First-principles data

Al3Pd2Ti in P4/mmm
functional: PBEsol+DMFT at 600 K with a fixed double counting
magnetic ions' share of the states at the poorer edge of the gap by DMFT, taken as 0 if there is no gap or a wide band sets it: 0.00 %

ZnRu16V5Ta3Si7 in I-4m2, double counting: fixed, bands: r2scan, kelvin: 600
functional: r²SCAN+DMFT at 600 K with a fixed double counting
magnetic ions' share of the states at the poorer edge of the gap by DMFT, taken as 0 if there is no gap or a wide band sets it: 0.00 %

Fe2Co2Al7 in R-3m, double counting: fixed, bands: pbesol, kelvin: 600
functional: PBEsol+DMFT at 600 K with a fixed double counting
magnetic ions' share of the states at the poorer edge of the gap by DMFT, taken as 0 if there is no gap or a wide band sets it: 0.00 %
mean lasting moment of the Fe atoms by DMFT: 1.09 μB

Pt5Mn3 in Cmmm
functional: r²SCAN+DMFT at 600 K with a fixed double counting
magnetic ions' share of the states at the poorer edge of the gap by DMFT, taken as 0 if there is no gap or a wide band sets it: 0.00 %
mean lasting moment of the Mn atoms by DMFT: 3.87 μB

Ta4TiSe5S3 in P63mc, double counting: fixed, bands: pbesol, kelvin: 600
functional: PBEsol+DMFT at 600 K with a fixed double counting
magnetic ions' share of the states at the poorer edge of the gap by DMFT, taken as 0 if there is no gap or a wide band sets it: 0.00 %

VMgO3 in Imma, double counting: following, bands: r2scan, kelvin: 600
functional: r²SCAN+DMFT at 600 K with no U on the anions
magnetic ions' share of the states at the poorer edge of the gap by DMFT, taken as 0 if there is no gap or a wide band sets it: 79 %

Li6Ni2CuN3 in P-3m1, double counting: fixed, bands: r2scan, kelvin: 300
functional: r²SCAN+DMFT at 300 K with a fixed double counting
magnetic ions' share of the states at the poorer edge of the gap by DMFT, taken as 0 if there is no gap or a wide band sets it: 0.00 %

NiCoB in Fmmm, double counting: fixed, bands: r2scan, kelvin: 600
functional: r²SCAN+DMFT at 600 K with a fixed double counting
magnetic ions' share of the states at the poorer edge of the gap by DMFT, taken as 0 if there is no gap or a wide band sets it: 0.00 %

Ti2CaC14S4 in P-1, double counting: fixed, bands: pbesol, kelvin: 600
functional: PBEsol+DMFT at 600 K with a fixed double counting
magnetic ions' share of the states at the poorer edge of the gap by DMFT, taken as 0 if there is no gap or a wide band sets it: 0.00 %

Fe7Co in Im-3m, double counting: fixed, bands: r2scan, kelvin: 600
functional: r²SCAN+DMFT at 600 K with a fixed double counting
magnetic ions' share of the states at the poorer edge of the gap by DMFT, taken as 0 if there is no gap or a wide band sets it: 0.00 %

Pd17CoSi9 in Amm2, double counting: fixed, bands: pbesol, kelvin: 600
functional: PBEsol+DMFT at 600 K with a fixed double counting
magnetic ions' share of the states at the poorer edge of the gap by DMFT, taken as 0 if there is no gap or a wide band sets it: 0.00 %

Co6Ga in R-3, double counting: fixed, bands: pbesol, kelvin: 600
functional: PBEsol+DMFT at 600 K with a fixed double counting
magnetic ions' share of the states at the poorer edge of the gap by DMFT, taken as 0 if there is no gap or a wide band sets it: 0.00 %